| formula | space group | case | functional | remark | result |
|---|---|---|---|---|---|
| monoclinic Cs3Pr2PmS6 | C2/m | Zr_Pm | r2SCAN+rVV10 with HSE06 band edges | further charges may be stable | unpaired electrons outside 4f shells (charge +1) 0.00; unpaired electrons outside 4f shells (charge 0) 1 |
| trigonal Ba3MnHf2O9 | P-3m1 | evaluated at temperature T = 300 K | r2SCAN+U | - | lattice thermal conductivity within one 100 nm grain (a) 5.0 W/(m K); lattice thermal conductivity within one 100 nm grain (b) 5.0 W/(m K); lattice thermal conductivity within one 100 nm grain (c) 4.8 W/(m K) |
| orthorhombic Y2ZrRhPt2Zn3 | Amm2 | - | r²SCAN | - | plasma frequency 3.48 eV; rms Fermi velocity 3.79 ×10⁵ m/s; resistivity times mean free path 17.0 ×10⁻¹⁶ Ω m²; lowest plasma frequency 2.72 eV; highest plasma frequency 4.54 eV; resistivity times mean free path along best axis 9.77 ×10⁻¹⁶ Ω m² |
| trigonal TiPtTe4 | P-3m1 | neutral V_Ti, 24-atom supercell | r2SCAN+SOC | - | density of states within about 0.4 eV of the Fermi level 0.387 states/eV per atom |
| monoclinic Cs2Ce2SnS6 | C2/m | - | HSE | - | calculated least direct gap 1.21 eV; calculated band gap with spin-orbit coupling 1.08 eV; calculated least direct gap with spin-orbit coupling 1.09 eV |
| molybdenum disulfide | - | He_i diffusion, bulk 2H, q = 0 | CCSD(T) embedded in RPA+ | The program warned of gap_may_close; this method missed its lab check | migration barrier (within the (0 0 1) plane) 0.89 eV |
| monoclinic Cs2Ba2STe2 | C2/m | keeping the Cs2Pb2STe2 lattice | r²SCAN | - | calculated band gap 2.57 eV |
| tetragonal manganese gallium selenide | P-42m | - | r2SCAN+rVV10 | - | mean spins with what they induce (Mn) 5 μB |
| monoclinic Cs2Mg3H8 | C2/m | - | r²SCAN | - | density 2.64 g/cm³; energy above competing phases 34 meV/atom; cohesive energy 2.22 eV/atom |
| rhombohedral Mg3ZnBr8 | R-3m | - | r2SCAN+rVV10 | - | exfoliation energy 12.0 meV/Å²; exfoliation energy 50 meV/atom; layer ionisation energy 7.63 eV; layer electron affinity 3.39 eV |
| rhombohedral TiNbC2 | R-3m | (10-11) slab, outermost layer C, subsurface Nb and, on the other side, outermost layer Ti, subsurface C | r²SCAN | - | mean surface energy 3.39 J/m²; mean tensile surface stress averaged over directions 0.5 N/m |
| monoclinic Sc6IrRuPt4 | C2/m | - | GGA-PBEsol | doubtful: the cells may differ in a second way, such as a distortion that only some of them made, so their differences needn't come from the stated change | density of states within about 0.4 eV of the Fermi level 0.569 states/eV per atom; energy of mixing from Sc3RuPt2 and Sc3IrPt2 in the P-3m1 structure 0.737 meV/atom |
| hexagonal AgNb3S6 | P6_3/mcm | - | r²SCAN | - | interband ε2 (3 eV) 13; interband ε2 (5 eV) 12 |
| tetragonal Tl5In3Se8 | P-42m | - | r2SCAN+rVV10 | - | volume 28.0 Å³ per atom |
| cubic PdCu3(111)/hexagonal AcBr3(10-10) | - | - | r2SCAN+rVV10 | this method failed a lab check: work of separation | work of separation 0.49 J/m² |
| LaCo2SiP | I4mm | B substituting for P, 1 in 5 | GGA-PBEsol | - | density of states within about 0.4 eV of the Fermi level 0.785 states/eV per atom; largest spin moment on one atom 0.000 μB; spin polarisation near the Fermi level 1.32 % |
| orthorhombic Ca2AgGa3 | Fmmm | - | r²SCAN | - | plasma frequency 4.49 eV; rms Fermi velocity 6.47 ×10⁵ m/s; resistivity times mean free path 17.0 ×10⁻¹⁶ Ω m²; lowest plasma frequency 3.95 eV; highest plasma frequency 5.38 eV; resistivity times mean free path along best axis 11.5 ×10⁻¹⁶ Ω m² |
| orthorhombic magnesium aluminate | Cmmm | - | DD-r2SCANH | - | excess of the least direct gap over the band gap by DD-r2SCANH 0.08 eV |
| hexagonal Ag3Cu | P6_3/mmc | keeping the Pt3Cu lattice | r²SCAN | - | resistivity at 300 K 2.1 μΩ cm |
| orthorhombic Sc2AuZn3 | Pmm2 | - | r²SCAN | - | unscreened plasma energy of free electrons 4.41 eV; least unscreened plasma energy over polarisations 3.33 eV; lowest plasmon 12.47 eV; plasmonic quality −ε1/ε2 at 633 nm 0.43; sunlight absorbed by an opaque piece 38 %; daylight through a 10 nm film 37 % |
| HfZrFe2 | Fm-3m | - | r²SCAN | - | mean Bader basin volume (Hf) 14.4 Å³; mean Bader basin volume (Zr) 13.9 Å³; mean Bader basin volume (Fe) 17.4 Å³ |
| rhombohedral ScGa2S4 | R-3m | - | r²SCAN | - | phonon-limited resistivity at 300 K along the best direction in r2SCAN, with any correction for spin-orbit coupling 84.52 μΩ cm |
| orthorhombic gadolinium fluoride | Pnma | - | r²SCAN | - | electrons per atom (filled shells, Gd 5d) 0.9; band centre from the valence band top (filled shells, Gd 5d) -2.42 eV; electrons per atom (filled shells, Gd 4f) 7.0; band centre from the valence band top (filled shells, Gd 4f) -0.73 eV; electrons per atom (filled shells, F 2p) 5.5; band centre from the valence band top (filled shells, F 2p) -1.55 eV |
| triclinic Sr2Cu(HSeO3)2(SeO3)2 | P-1 | - | r²SCAN | - | elastic constant (C24) -3.0 GPa; elastic constant (C25) 2.8 GPa; elastic constant (C26) 0.1 GPa; elastic constant (C34) 1.4 GPa; elastic constant (C35) 0.1 GPa; elastic constant (C36) -2.4 GPa |